[mBEEF] copper indium aluminum sulfide Cu2InAlS4 (I-42m, tetragonal): unit-cell volume = 317.5 Å³, number of formula units Z = 2, volume per atom = 19.85 Å³
[PBEsol] intermetallic MnRuPt4Al2 (R-3m, rhombohedral) (remark: doubtful): unit-cell volume (hexagonal axes) = 347.1 Å³, number of formula units Z = 3
[HSE06] strontium gold tin selenide SrAu2SnSe4 (I222, orthorhombic): unit-cell volume = 473.9 Å³, number of formula units Z = 2
[r²SCAN] intermetallic Ti4NbFe5 (P4/mmm, tetragonal): unit-cell volume = 131.1 Å³, number of formula units Z = 1